AMSET without the carriers' screening of phonons (r2SCAN's bands fitted to HSE06's, with spin-orbit coupling) gives Ag2HgSiTe4 [Pc] (temperature: 600, bands: hse06, carriers: electrons, doping: 19) an AMSET-calculated electron mobility μe at 600 K of 265 cm²/(V s), a second-best-axis μn at 600 K computed with AMSET of 251 cm²/(V s), a relative contribution of polar optical phonons to electron scattering in the pure crystal at 600 K of 95 %, a polar optical phonon scattering rate of electrons in the pure crystal at 600 K of 52.3 per ps, a μn from AMSET at 600 K and 10¹⁹ electrons/cm³ of 175 cm²/(V s) and an electrical conductivity at an electron concentration of 10¹⁹ cm⁻³ and 600 K (AMSET) of 280 S/cm.

AMSET without the carriers' screening of phonons (r2SCAN's bands fitted to HSE06's, with spin-orbit coupling) predicts that InGeSe3 [P-31m] has an AMSET-calculated electron mobility μe at 600 K of 136 cm²/(V s), a maximum n-type power factor at 600 K (AMSET) of 4.8 μW/(cm K²), a Seebeck coefficient calculated with AMSET at 600 K and an electron concentration of 10¹⁹ cm⁻³ of -162 uV/K, a peak n-type ZT at 600 K with an assumed lattice thermal conductivity of 0.23, a second-best-axis μn at 600 K computed with AMSET of 155 cm²/(V s) and a polar optical phonon scattering rate of electrons in the pure crystal at 600 K of 80.9 per ps.